Calculated properties

r²SCAN+rVV10 run on YbGa5 (I4/mmm), (114) surface finished: E_vac − EF = 4.10 eV
LDA run on protactinium dicarbide (PaC2) (No. 139), (001) surface plane, 12.2 Å slab finished: E_vac − EF = 4.81 eV
PBE run on Cu3Au-type ScPt3, (111) surface plane finished: E_vac − EF = 4.83 eV
PBE run on Th3Ni4 (Immm), (010) surface, no spin finished: E_vac − EF = 2.94 eV
r²SCAN run on Dy3Ag4Ge4 (Immm), (121) surface finished: E_vac − EF = 4.17 eV
LDA run on Hf1 S1 Te1, vanadium substitutional on Hf in a sheet, doped with 14.3% vanadium, biaxially strained in-plane by +2% (remark: doubtful) finished: E_vac − EF = 5.36 eV
PBEsol run on ordered Ta0.75Nb0.25 (No. 65), (010) surface plane, 4.7 Å slab finished: E_vac − EF = 4.62 eV
PBE run on C1 W1 Zr1 (No. 156), (11-20) surface plane, 7.9 Å slab finished: E_vac − EF = 3.32 eV
PBEsol run on Ge2 Si2 Ta1 Ti1 (No. 5), (100) surface plane, 6.4 Å slab finished: E_vac − EF = 4.31 eV
rSCAN run on ordered Cd0.5Zn0.5, slab model of the (11-20) surface, slab thickness of about 9 Å finished: E_vac − EF = 4.08 eV
r²SCAN+rVV10 run on FeB-type YPt, (001) surface plane finished: E_vac − EF = 3.27 eV
PBEsol run on ordered ThSi0.5Ge0.5 (No. 26), (010) surface plane, 5.9 Å slab finished: E_vac − EF = 3.27 eV
r²SCAN run on Au1 Ba2 Pd1 (No. 225), (210) surface plane finished: E_vac − EF = 2.08 eV
r²SCAN run on Be1 Ir1 (No. 221), (310) surface plane finished: E_vac − EF = 4.73 eV
PBE run on Ge2 H1 Sn2, two-dimensional crystal, H → Cl in the outermost H layer finished: E_vac − EF = 6.19 eV
r²SCAN run on Cu2TlS2 (I4/mmm), (101) surface, 3.6 Å film finished: E_vac − EF = 5.25 eV
PBE run on FeNi3B4 (Amm2), (010) surface, 7.1 Å film finished: E_vac − EF = 4.70 eV
PBE run on RuPtO4 (Cmmm), (100) surface, 9.7 Å film finished: E_vac − EF = 6.24 eV
PBEsol run on niobium monophosphide (NbP) (No. 109), (110) surface plane, 8.2 Å slab finished: E_vac − EF = 3.99 eV
r²SCAN run on Ac1 B2 Ir3 (No. 12), (20-1) surface plane finished: E_vac − EF = 3.97 eV
PBE run on Al2 Co1 Ni1, slab model of the (110) surface, t ≈ 10 Å, outermost Al atoms replaced with Cu finished: E_vac − EF = 4.80 eV
r²SCAN+rVV10 run on antiperovskite La3AlN (No. 221), (110) surface plane finished: E_vac − EF = 2.30 eV
PBE run on ZnSc2S4, sheet (remark: doubtful) finished: E_vac − EF = 6.57 eV
PBE run on Pa1 Ru3 (No. 221), (221) surface plane finished: E_vac − EF = 3.82 eV